Calculated properties

Ca2AlSbO6 [P2_1/c], element: Sb by r2SCAN, harmonic, at constant volume -> molar heat capacity at constant volume at 298 K (harmonic, r²SCAN) 187 J/(mol K)
LaPdSb [F-43m], element: Pd by r2SCAN, harmonic, at constant volume -> molar heat capacity at constant volume at 298 K (harmonic, r²SCAN) 73.2 J/(mol K)
Re3SnAs6 [I4/mmm], element: Sn by r2SCAN+rVV10, harmonic, at constant volume -> molar heat capacity at constant volume at 298 K (harmonic, r²SCAN) 232 J/(mol K)
Ho2NiAl3 [R-3m], element: Ni by r2SCAN, harmonic, at constant volume -> molar heat capacity at constant volume at 298 K (harmonic, r²SCAN) 138.6 J/(mol K)
CsCl-type ScPt by r2SCAN, harmonic, at constant volume -> molar heat capacity at constant volume at 298 K (harmonic, r²SCAN) 47.8 J/(mol K)
MgPd2Cu [Fm-3m], element: Cu by r2SCAN, harmonic, at constant volume -> molar heat capacity at constant volume at 298 K (harmonic, r²SCAN) 93.6 J/(mol K)
Ac2ThO4I2 [I4/mmm] by r2SCAN+rVV10, harmonic, at constant volume -> molar heat capacity at constant volume at 298 K (harmonic, r²SCAN) 198.9 J/(mol K)
ScAlSe3 [C2/m] by r2SCAN+rVV10, harmonic, at constant volume -> molar heat capacity at constant volume at 298 K (harmonic, r²SCAN) 114.5 J/(mol K)